{"compound": "orthorhombic CaZrO3", "space_group": "Pnma", "system": "conduction electrons", "method": "HSE06+SOC", "peak thermoelectric power factor per relaxation time at 300 K [×10¹⁰ W/(m K² s)]": 16, "peak thermoelectric power factor per relaxation time at 600 K [×10¹⁰ W/(m K² s)]": 45, "peak thermoelectric power factor per relaxation time at 900 K [×10¹⁰ W/(m K² s)]": 71}
{"compound": "Sr3YRhO6", "space_group": "R-3c", "system": "holes in the valence band", "method": "r2SCAN+SOC", "remark": "The holes are so heavy that they may hop rather than move in bands, which the calculation assumes", "peak thermoelectric power factor per relaxation time at 300 K [×10¹⁰ W/(m K² s)]": 9.6, "peak thermoelectric power factor per relaxation time at 600 K [×10¹⁰ W/(m K² s)]": 9.9, "peak thermoelectric power factor per relaxation time at 900 K [×10¹⁰ W/(m K² s)]": 9.4}
{"compound": "K2Se2", "space_group": "P-62m", "system": "holes", "method": "HSE06+SOC", "peak thermoelectric power factor per relaxation time at 300 K [×10¹⁰ W/(m K² s)]": 5.8, "peak thermoelectric power factor per relaxation time at 600 K [×10¹⁰ W/(m K² s)]": 18, "peak thermoelectric power factor per relaxation time at 900 K [×10¹⁰ W/(m K² s)]": 31}
{"compound": "YAuO2", "space_group": "R-3m", "system": "holes in the valence band", "method": "r2SCAN+SOC", "peak thermoelectric power factor per relaxation time at 300 K [×10¹⁰ W/(m K² s)]": 51, "peak thermoelectric power factor per relaxation time at 600 K [×10¹⁰ W/(m K² s)]": 89, "peak thermoelectric power factor per relaxation time at 900 K [×10¹⁰ W/(m K² s)]": 100}
{"compound": "BiRuSe", "space_group": "P21/c", "system": "conduction electrons", "method": "r2SCAN+SOC", "remark": "The undoped crystal's own electrons and holes change the coefficient by 10 μV/K or more up to 10¹⁹ per cm³ at 600 K and up to 10²⁰ at 900 K, and the second set's often at heavier doping and lower temperature too. Those values hang on the gap, and on giving electrons and holes the same relaxation time. r2SCAN usually makes a gap too narrow. HSE06 gives these bands a gap of 0.80 eV", "peak relaxation-time-normalized power factor at 300 K with S at least 100 μV K⁻¹ in absolute value [×10¹⁰ W/(m K² s)]": 11}
{"compound": "BaAgSb", "space_group": "P63/mmc", "system": "conduction electrons", "method": "HSE06+SOC", "peak thermoelectric power factor per relaxation time at 300 K [×10¹⁰ W/(m K² s)]": 12, "peak thermoelectric power factor per relaxation time at 600 K [×10¹⁰ W/(m K² s)]": 36, "peak thermoelectric power factor per relaxation time at 900 K [×10¹⁰ W/(m K² s)]": 68}
{"compound": "Ca2(Se2O5)(SeO3)", "space_group": "P-1", "system": "electrons", "method": "r2SCAN+SOC", "peak thermoelectric power factor per relaxation time at 300 K [×10¹⁰ W/(m K² s)]": 9.8, "peak thermoelectric power factor per relaxation time at 600 K [×10¹⁰ W/(m K² s)]": 14, "peak thermoelectric power factor per relaxation time at 900 K [×10¹⁰ W/(m K² s)]": 13}
{"compound": "TiNb2O7", "space_group": "Cm", "system": "holes in the valence band", "method": "HSE06+SOC", "remark": "The holes are so heavy that they may hop rather than move in bands, which the calculation assumes", "peak thermoelectric power factor per relaxation time at 300 K [×10¹⁰ W/(m K² s)]": 3.4, "peak thermoelectric power factor per relaxation time at 600 K [×10¹⁰ W/(m K² s)]": 4.4, "peak thermoelectric power factor per relaxation time at 900 K [×10¹⁰ W/(m K² s)]": 5.2}